Calculated properties

Formula	Space group	Method	Result
Be2PO2F5	P1	GGA-PBE	unit cell volume (20 atoms) 462.0 Å³; volume per atom 23.10 Å³
CoFe	C2/m	EAM (force field)	unit cell volume (Z = 8) 181.7 Å³
ZrAuGe	P-6m2	HSE	unit cell volume 109.2 Å³; number of formula units Z 2
NaAcPo2	I41/amd	HSE	unit cell volume 634.2 Å³; number of atoms in the cell 16; volume per atom 39.64 Å³